r²SCAN predicts that MgIn₂Sn in P4mm has a reflectance (450 nm) of 88 %, a reflectance (550 nm) of 88 %, a reflectance (633 nm) of 87 % and a reflectance (650 nm) of 87 %.
r2SCAN+rVV10 predicts that CaNiBi2 in P4/nmm has a quadrupole coupling size (Ni) of 3.46 MHz and a highest NQR line (Ni) of 1.73 MHz.
r2SCAN+SOC predicts that Cs₂Tl₂CaCl₆ in C2/m has a valence spin splitting of 0.00 meV, a valence spin splitting coefficient α of 0.00 eV Å, a conduction spin splitting of 0.00 meV and a conduction spin splitting coefficient α of 0.00 eV Å.
r²SCAN gives Ca₂LaTaO₆ in Pc a strongest Raman line of 753 cm-1, a strongest Raman line percent of area of 14, a strongest Raman line efficiency of 58 ×10⁻⁹ per cm per sr, a total Raman efficiency of 420 ×10⁻⁹ per cm per sr and a mean electronic permittivity of 4.11.